First-principles data

WMo [Cmmm]
functional: MACE-MPA-0 (machine-learned potential)
unit-cell volume: 190.1 Å³
number of formula units Z: 6

La3Mg [P4/mmm]
functional: DFT-PBE
unit cell volume: 136.7 Å³
number of formula units Z: 1
volume per atom: 34.17 Å³

VRh [P2/m]
functional: DFT-HSE06
volume of the unit cell (Z = 3): 79.20 Å³

AlTiNbO6 [P4_2nm]
functional: MACE-MPA-0 (machine-learned potential)
unit cell volume: 191.9 Å³
number of formula units Z: 2

CoNiCu3 [Imm2]
functional: DFT-r2SCAN
conventional cell volume: 111.7 Å³
number of atoms in the cell: 10

Ag6InSb [I4/mmm]
functional: PET-OMAD-S (machine-learned potential)
unit cell volume (Z = 2): 295.8 Å³

BeCdZn2O4 [R3m]
functional: DFT-r2SCAN
volume of the unit cell (hexagonal axes, Z = 3): 275.0 Å³
volume per atom: 11.46 Å³

PbSrZr2O6 [P4/mmm]
functional: MACE-MPA-0 (machine-learned potential)
cell volume V: 148.4 Å³
number of formula units Z: 1
volume per atom: 14.84 Å³

indium borate [R32]
functional: DFT-r2SCAN
unit-cell volume (hexagonal axes, 15 atoms): 161.0 Å³

HfTiCu [P4/mmm]
functional: BEEF-vdW
unit cell volume (6 atoms): 103.6 Å³
volume per atom: 17.26 Å³

CrAlF5 [Immm]
functional: DFT-PBEsol
volume of the conventional unit cell (14 atoms): 166.4 Å³

Lu2CoGa3 [P-3m1]
functional: r2SCAN+rVV10
volume of the conventional unit cell: 426.0 Å³
number of formula units Z: 4

Al7PAs2Sb4 [R3m]
functional: r2SCAN+D4
cell volume V (hexagonal axes, Z = 3): 1090 Å³

ZrZn22 [Fd-3m]
functional: DFT-r2SCAN
cell volume V (Z = 8): 2696 Å³

Cu2MnCl4 [I-42m]
functional: DFT-HSE06
unit-cell volume: 333.8 Å³
number of formula units Z: 2
volume per atom: 23.84 Å³

ordered SnTe0.25S0.75 [P-1]
functional: r2SCAN+rVV10
volume of the conventional unit cell (16 atoms): 430.1 Å³
volume per atom: 26.88 Å³